Calculated properties

1. GdOF (space group P4/nmm): SevenNet-l3i5+D3(BJ) (machine-learned potential) unit cell volume 73.34 Å³, number of atoms in the cell 6
2. Sr$_2$HfSnO$_6$ (space group P4/mmm): LDA unit cell volume 133.4 Å³, number of atoms in the cell 10
3. Ba$_{24}$FeSn$_7$O$_{40}$ (space group C2): r2SCAN unit cell volume (Z = 2) 2730 Å³
4. Al$_3$Sb (space group I4/mmm): PBE+D3(BJ) unit cell volume (8 atoms) 152.6 Å³
5. W$_3$MoS$_5$Se$_3$ (space group P3m1): rVV10 unit cell volume 235.2 Å³, number of formula units Z 1
6. ScInN$_2$ (space group P3m1): PBEsol unit cell volume 58.85 Å³, number of formula units Z 1
7. HgTe (space group P6$_3$/mmc): PBE+D3 unit cell volume 113.5 Å³, number of atoms in the cell 4, volume per atom 28.37 Å³
8. BaHfAs$_2$ (space group C2/m): HISS unit cell volume 212.3 Å³, number of formula units Z 2
9. antifluorite Na$_2$S: PBE unit cell volume (Z = 4) 283.3 Å³
10. Zr5Ga6 (space group Cmmm): PBEsol unit cell volume 407.5 Å³, number of atoms in the cell 22, volume per atom 18.52 Å³
11. löllingite-type RuAs$_2$: PET-MAD-S 1.6 (machine-learned potential) unit cell volume (6 atoms) 101.5 Å³
12. Y$_2$Ag$_3$ (space group I4/mmm): GAM unit cell volume (Z = 2) 241.0 Å³, volume per atom 24.10 Å³
13. Pb$_2$TiRuO$_6$ (space group P4/mmm): MACE-MPA-0 (machine-learned potential) unit cell volume 126.5 Å³, number of atoms in the cell 10
14. YSc$_2$Te$_3$ (space group P6$_3$/mmc): r2SCAN+rVV10 unit cell volume (Z = 2) 318.8 Å³, volume per atom 26.57 Å³
15. AlB$_2$Sb$_3$ (space group P3m1): PET-MAD-S 1.6 (machine-learned potential) unit cell volume 129.4 Å³, number of atoms in the cell 6
16. rock salt LiBr: SevenNet-0 (machine-learned potential) unit cell volume 169.2 Å³, number of atoms in the cell 8
17. SrAuSnF$_7$ (space group Pc): r2SCAN unit cell volume 904.8 Å³, number of formula units Z 6
18. Al3CoNi (space group P3m1): r2SCAN unit cell volume 67.17 Å³, number of formula units Z 1, volume per atom 13.43 Å³
19. SrErAuTe$_3$ (space group Cmcm): r2SCAN+rVV10 unit cell volume (Z = 4) 712.8 Å³
20. Sr2As2O3Se2 (space group C2/c): r2SCAN unit cell volume (Z = 4) 769.7 Å³
21. BaNiO3-type BaTiSe$_3$: r2SCAN+rVV10 unit cell volume 257.0 Å³, number of formula units Z 2, volume per atom 25.70 Å³
22. W$_2$TaReS$_8$ (space group P-6m2): PBE+D3(BJ) unit cell volume 212.2 Å³, number of atoms in the cell 12
23. HfZr5Si2O16 (space group I-4m2): r2SCAN unit cell volume (48 atoms) 506.7 Å³, volume per atom 10.56 Å³
24. RbPb2Cl5 (space group P21/c): vdW-DF3-opt2 unit cell volume (Z = 4) 887.7 Å³, volume per atom 27.74 Å³
25. LaZrBi (space group P4/nmm): MACE-MPA-0 (machine-learned potential) unit cell volume 176.2 Å³, number of atoms in the cell 6
26. BiO$_2$ (space group C2/c): PBE unit cell volume 378.2 Å³, number of atoms in the cell 24
27. NbNi2Mg (space group P4/mmm): r2SCAN unit cell volume 59.61 Å³, number of atoms in the cell 4
28. chalcopyrite CuAlSe$_2$: PBEsol unit cell volume 341.0 Å³, number of atoms in the cell 16
29. SnGe$_2$ (space group P3m1): MACE-MPA-0 (machine-learned potential) unit cell volume (6 atoms) 162.1 Å³, volume per atom 27.02 Å³
30. YCrF$_6$ (space group Fm-3m): r2SCAN+rVV10 unit cell volume 537.1 Å³, number of atoms in the cell 32
31. YZn$_2$Ga$_2$ (space group Fmmm): HSE12 unit cell volume (20 atoms) 365.0 Å³
32. RaGd2CoO5 (space group Immm): r2SCAN+U unit cell volume (18 atoms) 261.4 Å³